- MoN deposited on InAs (001): r2SCAN with HSE06 band edges (remark: this method failed a lab check: a barrier's change between two contacts on one III–V crystal; this method failed a lab check: a barrier's change between two nitrides or other such compounds on Si or Ge) electron Schottky barrier -0.67 eV, hole Schottky barrier 0.92 eV
- Hf2Pd deposited on Ge (111): r2SCAN with HSE06 band edges (remark: this method failed its lab check) electron Schottky barrier 0.34 eV, hole Schottky barrier 0.31 eV
- film of hexagonal SrPd5 (10-10) on tetragonal BaSrTi2O6 (110) [perovskite (100)]: r2SCAN+rVV10 with HSE06 band edges (remark: this method failed a lab check: a barrier's change between two metals on one substrate) electron Schottky barrier 0.09 eV, hole Schottky barrier 3.21 eV
- Cr3Si deposited on Si (001), with Sn segregated at the interface: r2SCAN with HSE06 band edges (remark: this method failed its lab check) electron Schottky barrier 0.52 eV, hole Schottky barrier 0.60 eV
- film of hexagonal Re (0001) on orthorhombic antiperovskite Sr3SiO (100): r2SCAN+rVV10 with HSE06 band edges (remark: this method failed a lab check: a barrier's change between two metals on one substrate) electron Schottky barrier 0.64 eV, hole Schottky barrier 0.04 eV
- film of cubic TiIr3 (110) on tetragonal SnO2 (110): r2SCAN+rVV10 with HSE06 band edges (remark: this method failed a lab check: a barrier's change between two metals on one substrate) electron Schottky barrier -0.193 eV, hole Schottky barrier 3.05 eV
- Pt (110)–ML SnO interface: r2SCAN+rVV10 with HSE06 band edges (remark: the sheet didn't stay whole; this method failed a lab check: a barrier's change between two contacts, against spectra) electron Schottky barrier 2.568 eV, hole Schottky barrier 1.42 eV
- Ta3Sn deposited on α-Ga2O3 (11-20): r2SCAN with HSE06 band edges (remark: this method failed its lab check) electron Schottky barrier 0.36 eV, hole Schottky barrier 4.27 eV
- film of orthorhombic PtSi (101) on tetragonal BaS3 (101): r2SCAN+rVV10 with HSE06 band edges (remark: this method failed a lab check: a barrier's change between two metals on one substrate) electron Schottky barrier 1.73 eV, hole Schottky barrier 0.72 eV
- Hf0.6Nb0.4O2.2 on top of SiGe3: r2SCAN with hybrid band edges (remark: a learned potential made the glass; this method failed its lab check) electron barrier height 1.458 eV, hole barrier height 3.238 eV
- Pd (001) on a NaF (001) substrate: r2SCAN+rVV10 with HSE06 band edges electron Schottky barrier 4.57 eV
- Mg2Au deposited on 4H-SiC (000-1): r2SCAN with HSE06 band edges (remark: this method failed its lab check) electron Schottky barrier 1.14 eV, hole Schottky barrier 1.99 eV
- Sb (0001)–ML GaSe interface: r2SCAN+rVV10 with HSE06 band edges (remark: this method failed a lab check: a barrier's change between two contacts, against spectra) electron Schottky barrier 0.822 eV, hole Schottky barrier 2.166 eV
- W (100)–ML MoSe2 interface: r2SCAN+rVV10 with HSE06 band edges (remark: the sheet didn't stay whole; this method failed a lab check: a barrier's change between two contacts, against spectra) electron Schottky barrier 0.819 eV, hole Schottky barrier 0.986 eV
- Ta (111)–ML h-BN interface: r2SCAN+rVV10 with HSE06 band edges electron Schottky barrier 1.403 eV, hole Schottky barrier 4.217 eV
- TaB2 deposited on InAs (001): r2SCAN with HSE06 band edges (remark: this method failed a lab check: a barrier's change between two contacts on one III–V crystal; this method failed a lab check: a barrier's change between two nitrides or other such compounds on Si or Ge) electron Schottky barrier -0.408 eV, hole Schottky barrier 0.657 eV
- K deposited on BP (001): r2SCAN with HSE06 band edges (remark: this method failed a lab check: a barrier's change between two contacts on one III–V crystal; this method failed a lab check: a barrier's change between two nitrides or other such compounds on Si or Ge) electron Schottky barrier 1.60 eV, hole Schottky barrier 0.34 eV
- LaSi deposited on GaP (110): r2SCAN with HSE06 band edges (remark: this method failed a lab check: a barrier's change between two contacts on one III–V crystal; this method failed a lab check: a barrier's change between two nitrides or other such compounds on Si or Ge) electron Schottky barrier 1.26 eV, hole Schottky barrier 0.972 eV
- film of α-Al (110) on orthorhombic LaYO3 (001), coincidence cell 3: r2SCAN+rVV10 with HSE06 band edges (remark: this method failed a lab check: a barrier's change between two metals on one substrate) electron Schottky barrier 2.32 eV, hole Schottky barrier 4.04 eV
- film of cubic TiW (110) [bcc (110)] on tetragonal BaSrTi2O6 (100) [perovskite (110)]: r2SCAN+rVV10 with HSE06 band edges (remark: this method failed a lab check: a barrier's change between two metals on one substrate) electron Schottky barrier 0.07 eV, hole Schottky barrier 3.23 eV